First-principles data

Ga2Si2S7 [C2/m] was studied in r2SCAN, where its density ρ equals 2.918 g cm⁻³, its ⟨d_NN⟩ equals 2.160 Å, its cell length a equals 9.318 Å, its lattice parameter b equals 9.569 Å, its unit-cell edge length c equals 6.069 Å and its interaxial angle β in the conventional cell equals 117.9 °.